First-principles data

According to DFT (r2SCAN), LiGaTi2O6 (R3) has a net moment per formula unit of 0.00 μB.